Simulation summary

At the r2SCAN level, CaLa2Pt (space group R3m, #160) shows a nearest neighbours (La–Pt) of 2.92 Å and a nearest neighbours (Ca–La) of 4.12 Å.
At the r2SCAN+rVV10 level, CuRhTe4 (space group P2/m, #10) shows a nearest neighbours (Cu–Te) of 2.58 Å and a nearest neighbours (Rh–Te) of 2.64 Å.
At the r2SCAN level, TaNbPdAu (space group P4mm, #99) shows a nearest neighbours (Nb–Pd) of 2.74 Å and a nearest neighbours (Ta–Au) of 2.79 Å.
At the r2SCAN+rVV10 level, YAsSe4 (space group P-1, #2) shows a nearest neighbours (As–Se) of 2.29 Å and a nearest neighbours (Y–Se) of 2.85 Å.
At the r2SCAN level, Y3PS6 (space group Cmc21) shows a nearest neighbours (P–S) of 2.14 Å and a nearest neighbours (Y–S) of 2.67 Å.
At the r2SCAN level, KNaRhF6 (space group P312, #149) shows a nearest neighbours (Rh–F) of 1.92 Å, a nearest neighbours (Na–F) of 2.29 Å and a nearest neighbours (K–F) of 2.65 Å.
According to r2SCAN+U, chromium trifluoride (space group P4/mbm, #127) has a nearest neighbours (Cr–F) of 1.90 Å.
According to r2SCAN+rVV10, Mn2TiS6 (space group P-3m1) has a nearest neighbours (Mn–S) of 2.34 Å and a nearest neighbours (Ti–S) of 2.41 Å.
According to r2SCAN, Zr3Rh (space group Cmcm, #63) has a nearest neighbours (Zr–Rh) of 2.68 Å.
At the r2SCAN+U level, YWO4 (space group C2, #5) shows a nearest neighbours (W–O) of 1.81 Å and a nearest neighbours (Y–O) of 2.25 Å.
According to r2SCAN, Nb5B2S2 (space group Cmce, #64) has a nearest neighbours (B–B) of 1.91 Å, a nearest neighbours (Nb–B) of 2.40 Å and a nearest neighbours (Nb–S) of 2.55 Å.
At the r2SCAN+rVV10 level, C3H4N2O2 (space group C2/c, #15) shows a nearest neighbours (H–N) of 1.02 Å, a nearest neighbours (C–H) of 1.09 Å and a nearest neighbours (C–O) of 1.23 Å.